Computed values

We ran GW (G0W0 from HSE06) on Ga8N2AsP3Sb2 (space group C2, No. 5) and found that its strong optical absorption onset E_onset at 10 μm⁻¹ is 2.715 eV, its R(589 nm) is 32.28 %, its real refractive index (589 nm) is 3.631, its optical constant k at λ = 589 nm is 0.058, its real refractive index (193 nm) is 1.972 and its optical constant k at λ = 193 nm is 2.741.
We ran DFT (PBEsol) on ilmenite-type CuVO3 (space group R-3, No. 148) and found that its strong optical absorption onset E_onset at 10 μm⁻¹ is 0.856 eV, its R(589 nm) is 55.62 %, its real refractive index (589 nm) is 2.345, its optical constant k at λ = 589 nm is 3.154, its real refractive index (193 nm) is 2.266 and its optical constant k at λ = 193 nm is 0.794.